We ran hybrid DFT (HSE06) on n-type conduction in BaIn2O4 (P21/c, No. 14) and found that its S (900 K, doping 1e+18 cm⁻³) is -476 uV/K, its S (900 K, doping 1e+19 cm⁻³) is -282 uV/K and its S (900 K, doping 1e+20 cm⁻³) is -113 uV/K. We ran HSE06+SOC on electrons in Ca4V2O9 (P-3c1) (remark: The electrons are so heavy that they may hop rather than move in bands, which the calculation assumes) and found that its S (900 K, doping 1e+18 cm⁻³) is -861 uV/K, its S (900 K, doping 1e+19 cm⁻³) is -662 uV/K, its S (900 K, doping 1e+20 cm⁻³) is -464 uV/K and its S (900 K, doping 1e+21 cm⁻³) is -265 uV/K. We ran r2SCAN+SOC on electrons in NiHf2S4 (Cm) (remark: The undoped crystal's own electrons and holes change the coefficient by 10 μV/K or more up to 10¹⁸ per cm³ at 300 K, up to 10¹⁹ at 600 K and up to 10²⁰ at 900 K, and the second set's often at heavier doping and lower temperature too. Those values hang on the gap, and on giving electrons and holes the same relaxation time. r2SCAN usually makes a gap too narrow. HSE06 gives these bands a gap of 0.88 eV) and found that its S (900 K, doping 1e+18 cm⁻³) is -58 uV/K, its S (900 K, doping 1e+19 cm⁻³) is -94 uV/K, its S (900 K, doping 1e+20 cm⁻³) is -260 uV/K and its S (900 K, doping 1e+21 cm⁻³) is -154 uV/K. When n-type conduction in Ag2CuPO4 (P1, No. 1) is calculated with r2SCAN+SOC (remark: The undoped crystal's own electrons and holes change the coefficient by 10 μV/K or more up to 10¹⁸ per cm³ at 600 K and up to 10¹⁹ at 900 K, and the second set's often at heavier doping and lower temperature too. Those values hang on the gap, and on giving electrons and holes the same relaxation time. r2SCAN usually makes a gap too narrow. HSE06 gives these bands a gap of 1.60 eV), the S (900 K, doping 1e+18 cm⁻³) is -307 uV/K, the S (900 K, doping 1e+19 cm⁻³) is -368 uV/K, the S (900 K, doping 1e+20 cm⁻³) is -242 uV/K and the S (900 K, doping 1e+21 cm⁻³) is -78 uV/K. We ran r2SCAN+SOC on p-type carriers in YPtGe2 (Immm, No. 71) (remark: The undoped crystal's own electrons and holes change the coefficient by 10 μV/K or more up to 10²¹ per cm³ at 300 K, up to 10²¹ at 600 K and up to 10²¹ at 900 K, and the second set's often at heavier doping and lower temperature too. Those values hang on the overlap, and on giving electrons and holes the same relaxation time. HSE06 gives these bands no gap) and found that its S (900 K, doping 1e+18 cm⁻³) is 8 uV/K, its S (900 K, doping 1e+19 cm⁻³) is 8 uV/K, its S (900 K, doping 1e+20 cm⁻³) is 9 uV/K and its S (900 K, doping 1e+21 cm⁻³) is 11 uV/K. We ran r2SCAN+SOC on n-type conduction in Cs(NH3)NH2 (Pnma, No. 62) and found that its S (900 K, doping 1e+18 cm⁻³) is -526 uV/K, its S (900 K, doping 1e+19 cm⁻³) is -329 uV/K and its S (900 K, doping 1e+20 cm⁻³) is -150 uV/K. When n-type conduction in AlSiP (P3m1, No. 156) is calculated with HSE06+SOC, the S (900 K, doping 1e+18 cm⁻³) is -645 uV/K, the S (900 K, doping 1e+19 cm⁻³) is -448 uV/K, the S (900 K, doping 1e+20 cm⁻³) is -256 uV/K and the S (900 K, doping 1e+21 cm⁻³) is -109 uV/K. When electrons in Sn2Te5 (C2/m) is calculated with HSE06+SOC, the S (900 K, doping 1e+18 cm⁻³) is 30 uV/K, the S (900 K, doping 1e+19 cm⁻³) is -254 uV/K, the S (900 K, doping 1e+20 cm⁻³) is -219 uV/K and the S (900 K, doping 1e+21 cm⁻³) is -107 uV/K. When n-type conduction in CuSnAsS4 (Imma, No. 74) is calculated with r2SCAN+SOC (remark: The undoped crystal's own electrons and holes change the coefficient by 10 μV/K or more up to 10¹⁹ per cm³ at 600 K and up to 10²⁰ at 900 K, and the second set's often at heavier doping and lower temperature too. Those values hang on the gap, and on giving electrons and holes the same relaxation time. r2SCAN usually makes a gap too narrow. HSE06 gives these bands a gap of 0.66 eV), the S (900 K, doping 1e+18 cm⁻³) is -94 uV/K, the S (900 K, doping 1e+19 cm⁻³) is -125 uV/K, the S (900 K, doping 1e+20 cm⁻³) is -196 uV/K and the S (900 K, doping 1e+21 cm⁻³) is -65 uV/K. We ran HSE06+SOC on p-type carriers in Sb2S3 (P21/c, No. 14) and found that its S (900 K, doping 1e+18 cm⁻³) is 743 uV/K, its S (900 K, doping 1e+19 cm⁻³) is 545 uV/K, its S (900 K, doping 1e+20 cm⁻³) is 348 uV/K and its S (900 K, doping 1e+21 cm⁻³) is 159 uV/K. When n-type conduction in CaZr4O9 (C2/m, No. 12) is calculated with HSE06+SOC, the S (900 K, doping 1e+18 cm⁻³) is -641 uV/K, the S (900 K, doping 1e+19 cm⁻³) is -443 uV/K, the S (900 K, doping 1e+20 cm⁻³) is -245 uV/K and the S (900 K, doping 1e+21 cm⁻³) is -57 uV/K. When holes in Mg2InTaO6 (R3) is calculated with HSE06+SOC, the S (900 K, doping 1e+18 cm⁻³) is 850 uV/K, the S (900 K, doping 1e+19 cm⁻³) is 652 uV/K, the S (900 K, doping 1e+20 cm⁻³) is 454 uV/K and the S (900 K, doping 1e+21 cm⁻³) is 258 uV/K. We ran HSE06+SOC on p-type carriers in C10H14B2CdCl4N2O4 (P-1, No. 2) and found that its S (900 K, doping 1e+18 cm⁻³) is 769 uV/K, its S (900 K, doping 1e+19 cm⁻³) is 570 uV/K, its S (900 K, doping 1e+20 cm⁻³) is 371 uV/K and its S (900 K, doping 1e+21 cm⁻³) is 167 uV/K. When n-type conduction in monoclinic BaBiO3 (C2/m, No. 12) is calculated with HSE06+SOC, the S (900 K, doping 1e+18 cm⁻³) is -175 uV/K, the S (900 K, doping 1e+19 cm⁻³) is -310 uV/K and the S (900 K, doping 1e+20 cm⁻³) is -180 uV/K. We ran HSE06+SOC on p-type carriers in Ca3V2O8 (R-3m, No. 166) and found that its S (900 K, doping 1e+18 cm⁻³) is 815 uV/K, its S (900 K, doping 1e+19 cm⁻³) is 616 uV/K, its S (900 K, doping 1e+20 cm⁻³) is 419 uV/K and its S (900 K, doping 1e+21 cm⁻³) is 229 uV/K. When p-type carriers in chalcopyrite AgGaSe2 (I-42d, No. 122) is calculated with r2SCAN+SOC (remark: The undoped crystal's own electrons and holes change the coefficient by 10 μV/K or more up to 10¹⁸ per cm³ at 900 K, and the second set's often at heavier doping and lower temperature too. Those values hang on the gap, and on giving electrons and holes the same relaxation time. r2SCAN usually makes a gap too narrow. HSE06 gives these bands a gap of 1.41 eV), the S (900 K, doping 1e+18 cm⁻³) is 526 uV/K, the S (900 K, doping 1e+19 cm⁻³) is 496 uV/K, the S (900 K, doping 1e+20 cm⁻³) is 309 uV/K and the S (900 K, doping 1e+21 cm⁻³) is 150 uV/K. We ran HSE06+SOC on n-type conduction in NaSi (C2/c, No. 15) and found that its S (900 K, doping 1e+18 cm⁻³) is -698 uV/K, its S (900 K, doping 1e+19 cm⁻³) is -500 uV/K, its S (900 K, doping 1e+20 cm⁻³) is -305 uV/K and its S (900 K, doping 1e+21 cm⁻³) is -131 uV/K. We ran r2SCAN+SOC on electrons in Na3AlAs2 (Ibam) and found that its S (900 K, doping 1e+18 cm⁻³) is -524 uV/K, its S (900 K, doping 1e+19 cm⁻³) is -336 uV/K, its S (900 K, doping 1e+20 cm⁻³) is -191 uV/K and its S (900 K, doping 1e+21 cm⁻³) is -87 uV/K. When n-type conduction in MgB2C2 (Pnnm, No. 58) is calculated with HSE06+SOC, the S (900 K, doping 1e+18 cm⁻³) is -749 uV/K, the S (900 K, doping 1e+19 cm⁻³) is -551 uV/K, the S (900 K, doping 1e+20 cm⁻³) is -356 uV/K and the S (900 K, doping 1e+21 cm⁻³) is -182 uV/K. We ran HSE06+SOC on n-type conduction in ordered CaMgGe0.5Si0.5 (P4mm, No. 99) and found that its S (900 K, doping 1e+18 cm⁻³) is 31 uV/K, its S (900 K, doping 1e+19 cm⁻³) is -101 uV/K, its S (900 K, doping 1e+20 cm⁻³) is -272 uV/K and its S (900 K, doping 1e+21 cm⁻³) is -128 uV/K. When n-type conduction in ordered Mg0.75Zn0.25O (P4/mmm, No. 123) is calculated with r2SCAN+SOC, the S (900 K, doping 1e+18 cm⁻³) is -503 uV/K, the S (900 K, doping 1e+19 cm⁻³) is -307 uV/K and the S (900 K, doping 1e+20 cm⁻³) is -132 uV/K. We ran HSE06+SOC on n-type conduction in Pb4TiO6 (Cc, No. 9) and found that its S (900 K, doping 1e+18 cm⁻³) is -678 uV/K, its S (900 K, doping 1e+19 cm⁻³) is -479 uV/K, its S (900 K, doping 1e+20 cm⁻³) is -282 uV/K and its S (900 K, doping 1e+21 cm⁻³) is -92 uV/K. We ran HSE06+SOC on holes in 2H-MoSe2 (P63/mmc) and found that its S (900 K, doping 1e+18 cm⁻³) is 654 uV/K, its S (900 K, doping 1e+19 cm⁻³) is 458 uV/K, its S (900 K, doping 1e+20 cm⁻³) is 269 uV/K and its S (900 K, doping 1e+21 cm⁻³) is 121 uV/K. When p-type carriers in tetragonal CaTiO3 is calculated with r2SCAN+SOC, the S (900 K, doping 1e+18 cm⁻³) is 862 uV/K, the S (900 K, doping 1e+19 cm⁻³) is 664 uV/K, the S (900 K, doping 1e+20 cm⁻³) is 466 uV/K and the S (900 K, doping 1e+21 cm⁻³) is 270 uV/K. We ran HSE06+SOC on n-type conduction in Hg2TeO3 (Pma2, No. 28) and found that its S (900 K, doping 1e+18 cm⁻³) is -654 uV/K, its S (900 K, doping 1e+19 cm⁻³) is -457 uV/K, its S (900 K, doping 1e+20 cm⁻³) is -264 uV/K and its S (900 K, doping 1e+21 cm⁻³) is -110 uV/K. We ran HSE06+SOC on electrons in LaP2 (Cc) and found that its S (900 K, doping 1e+18 cm⁻³) is -568 uV/K, its S (900 K, doping 1e+19 cm⁻³) is -386 uV/K, its S (900 K, doping 1e+20 cm⁻³) is -203 uV/K and its S (900 K, doping 1e+21 cm⁻³) is -75 uV/K. When p-type carriers in ZnGa2SiAs4 (I-42m, No. 121) is calculated with HSE06+SOC, the S (900 K, doping 1e+18 cm⁻³) is 632 uV/K, the S (900 K, doping 1e+19 cm⁻³) is 435 uV/K, the S (900 K, doping 1e+20 cm⁻³) is 249 uV/K and the S (900 K, doping 1e+21 cm⁻³) is 108 uV/K. When p-type carriers in ordered Sr0.75Ca0.25HfO3 (Pm, No. 6) is calculated with HSE06+SOC, the S (900 K, doping 1e+18 cm⁻³) is 883 uV/K, the S (900 K, doping 1e+19 cm⁻³) is 685 uV/K, the S (900 K, doping 1e+20 cm⁻³) is 487 uV/K and the S (900 K, doping 1e+21 cm⁻³) is 291 uV/K. We ran r2SCAN+SOC on p-type carriers in Sn2TeS6 (P-31m, No. 162) (remark: The undoped crystal's own electrons and holes change the coefficient by 10 μV/K or more up to 10¹⁸ per cm³ at 900 K, and the second set's often at heavier doping and lower temperature too. Those values hang on the gap, and on giving electrons and holes the same relaxation time. r2SCAN usually makes a gap too narrow. HSE06 gives these bands a gap of 1.36 eV) and found that its S (900 K, doping 1e+18 cm⁻³) is 310 uV/K, its S (900 K, doping 1e+19 cm⁻³) is 480 uV/K, its S (900 K, doping 1e+20 cm⁻³) is 293 uV/K and its S (900 K, doping 1e+21 cm⁻³) is 122 uV/K. We ran r2SCAN+SOC on holes in Sr6SnO8 (Fm-3m) and found that its S (900 K, doping 1e+18 cm⁻³) is 845 uV/K, its S (900 K, doping 1e+19 cm⁻³) is 646 uV/K, its S (900 K, doping 1e+20 cm⁻³) is 448 uV/K and its S (900 K, doping 1e+21 cm⁻³) is 253 uV/K. We ran r2SCAN+SOC on n-type conduction in cubic BAs and found that its S (900 K, doping 1e+18 cm⁻³) is -663 uV/K, its S (900 K, doping 1e+19 cm⁻³) is -466 uV/K, its S (900 K, doping 1e+20 cm⁻³) is -272 uV/K and its S (900 K, doping 1e+21 cm⁻³) is -114 uV/K. When n-type conduction in In2TeSe2 (I41md, No. 109) is calculated with HSE06+SOC, the S (900 K, doping 1e+18 cm⁻³) is -442 uV/K, the S (900 K, doping 1e+19 cm⁻³) is -252 uV/K and the S (900 K, doping 1e+20 cm⁻³) is -116 uV/K.